First-principles data

r2SCAN gives Ti6RhAl2 [P-62m] a density of 4.92 g/cm³.

r2SCAN predicts that cubic Laves phase Co2Y has a density of 7.44 g/cm³.

r2SCAN predicts that Zr2BS [P63/mmc] has a density of 5.65 g/cm³, an energy above competing phases of -49 meV/atom, a cohesive energy of 6.51 eV/atom and a states at Fermi level of 0.40 per eV per atom.

r²SCAN+U gives monoclinic MoNi3O6 [#5] a density of 5.66 g/cm³ and an energy above competing phases of 150 meV/atom.

r2SCAN gives kappa-NiMo4Hf9 a density of 12.43 g/cm³, an energy above competing phases of -39 meV/atom, a cohesive energy of 6.21 eV/atom and a states at Fermi level of 0.86 per eV per atom.

r2SCAN predicts that Pt5Ag3 [R-3m] has a density of 17.06 g/cm³, a mean distance to the nearest neighbour of 2.789 Å, a lattice constant a of 5.578 Å, a lattice constant c of 14.08 Å and a mean distance from the Ag site to its 12 nearest neighbours of 2.817 Å.

r²SCAN+rVV10 gives rhombohedral rubidium strontium fluoride (RbSrF3) [#161] a density of 3.83 g/cm³, an energy above competing phases of 58 meV/atom and a cohesive energy of 4.77 eV/atom.

r2SCAN gives orthorhombic Ta5AuBiAg5Cs12Te20Se4 [#22] a density of 5.28 g/cm³, an energy above competing phases of 68 meV/atom and a cohesive energy of 3.36 eV/atom.

r²SCAN+rVV10 gives Al16.2Ti10.8Hf9O64 glass (remark: a learned potential made the glass) a density of 5.241 g/cm³, a Young's modulus of 145.008 GPa, a mean coordination of the cations of 5.360, a mean bond length of 1.942 Å and a formation energy of -3.372 eV/atom.

r2SCAN gives tetragonal TaTiC2 [#123] a density of 9.85 g/cm³, an energy above competing phases of -1 meV/atom, a cohesive energy of 7.87 eV/atom and a states at Fermi level of 0.29 per eV per atom.

r2SCAN gives monoclinic RbKHfO4 [#14] a density of 5.10 g/cm³, an energy above competing phases of 40 meV/atom and a cohesive energy of 5.10 eV/atom.

r²SCAN+rVV10 gives Zn2CrS4 [Pmn21] a density of 4.05 g/cm³, an energy above competing phases of 115 meV/atom and a cohesive energy of 3.62 eV/atom.